{"formula": "Ga2SSi", "sg": "I-42d", "case": "S-on-Si antisite", "xc": "DD-RSH-CAM", "remark": "further charges may be stable", "E(+2/0) - E_VBM [eV]": 1.52, "E_CBM - E(+2/0) [eV]": 0.60}
{"formula": "beta-ZnP2", "sg": "P21/c", "case": "interstitial H", "xc": "r2SCAN with HSE06 band edges", "E(+1/-1) - E_VBM [eV]": 0.88, "E_CBM - E(+1/-1) [eV]": 0.57}
{"formula": "cubic O3SrTi", "case": "Sr interstitial", "xc": "HSE", "remark": "further charges may be stable; The perfect crystal gains by a distortion that a defect or a carrier set off in another calculation, so it is probably unstable at 0 K, and these numbers are for the undistorted form", "E(+2/+1) - E_VBM [eV]": 3.34, "E_CBM - E(+2/+1) [eV]": 0.00, "E(+1/0) - E_VBM [eV]": 3.34, "E_CBM - E(+1/0) [eV]": 0.00}
{"formula": "La2Zr2O7", "sg": "Fd-3m", "case": "interstitial Zr", "xc": "r2SCAN with HSE06 band edges", "remark": "further charges may be stable", "E(+2/-2) - E_VBM [eV]": 4.36, "E_CBM - E(+2/-2) [eV]": 1.24}
{"formula": "Ba(PF6)F", "sg": "P-1", "case": "Na on Ba's site", "xc": "r2SCAN with HSE06 band edges", "remark": "further charges may be stable", "E(0/-1) - E_VBM [eV]": 2.90, "E_CBM - E(0/-1) [eV]": 5.78}
{"formula": "B9MgN", "sg": "R-3m", "case": "B vacancy, Wyckoff site 18h, x = 0.11, y = 0.89, z = 0.54", "xc": "r2SCAN with HSE06 band edges", "E(-1/-2) - E_VBM [eV]": 2.07, "E_CBM - E(-1/-2) [eV]": 0.30}
{"formula": "P2S6Zr", "sg": "P42/m", "case": "substitutional As impurity at the S site, on the 4j site with fractional coordinates 0.18, 0.84, 0", "xc": "r2SCAN with HSE06 band edges", "E(+2/+1) - E_VBM [eV]": 0.16, "E_CBM - E(+2/+1) [eV]": 2.34, "E(+1/0) - E_VBM [eV]": 1.24, "E_CBM - E(+1/0) [eV]": 1.26, "E(0/-1) - E_VBM [eV]": 1.39, "E_CBM - E(0/-1) [eV]": 1.11}
{"formula": "lanthanum scandium aluminum oxide La2ScAlO6", "sg": "P21/c", "case": "substitutional Mg impurity at the Sc site", "xc": "DD-RSH-CAM", "E(+1/-1) - E_VBM [eV]": 1.40, "E_CBM - E(+1/-1) [eV]": 5.53}
{"formula": "NOS2Y3", "sg": "C2/m", "case": "substitutional C impurity at the O site", "xc": "r2SCAN with HSE06 band edges", "remark": "further charges may be stable", "E(+4/+3) - E_VBM [eV]": 1.13, "E_CBM - E(+4/+3) [eV]": 2.11, "E(+3/-1) - E_VBM [eV]": 2.01, "E_CBM - E(+3/-1) [eV]": 1.23, "E(-1/-2) - E_VBM [eV]": 2.64, "E_CBM - E(-1/-2) [eV]": 0.60}
{"formula": "strontium yttrium oxide SrY2O4", "sg": "Fd-3m", "case": "Y-on-Sr antisite", "xc": "HSE", "remark": "further charges may be stable", "E(+1/0) - E_VBM [eV]": 5.24, "E_CBM - E(+1/0) [eV]": 0.04}
{"formula": "PKU-5 (Al4B6O15)", "case": "N on O's site, site 9b at 0.15 0.12 0.86", "xc": "r2SCAN with HSE06 band edges", "remark": "further charges may be stable", "E(0/-1) - E_VBM [eV]": 3.41, "E_CBM - E(0/-1) [eV]": 4.35}
{"formula": "Cu2MgSSiTe3", "sg": "Cm", "case": "substitutional Co impurity at the Mg site", "xc": "r2SCAN+rVV10 with HSE06 band edges", "E(0/-1) - E_VBM [eV]": 0.99, "E_CBM - E(0/-1) [eV]": 0.73}
{"formula": "RbSmO2", "sg": "R-3m", "case": "Rb on Sm's site", "xc": "r2SCAN with HSE06 band edges", "remark": "further charges may be stable; 4f levels left out", "E(-1/-2) - E_VBM [eV]": 1.55, "E_CBM - E(-1/-2) [eV]": 3.38}
{"formula": "orthorhombic Bi2Se3", "sg": "Pnma", "case": "O on Se's site, site 4c at 0.22 0.25 0.3", "xc": "HSE", "E(+2/0) - E_VBM [eV]": 0.61, "E_CBM - E(+2/0) [eV]": 0.92}
{"formula": "BeO", "sg": "P42/mnm", "case": "Co on Be's site", "xc": "HSE", "E(+1/0) - E_VBM [eV]": 1.90, "E_CBM - E(+1/0) [eV]": 7.24, "E(0/-1) - E_VBM [eV]": 6.42, "E_CBM - E(0/-1) [eV]": 2.72, "E(-1/-2) - E_VBM [eV]": 8.28, "E_CBM - E(-1/-2) [eV]": 0.86}
{"formula": "beta-B3H12Y", "case": "substitutional Hf impurity at the Y site", "xc": "HSE", "E(+1/0) - E_VBM [eV]": 4.75, "E_CBM - E(+1/0) [eV]": 1.14}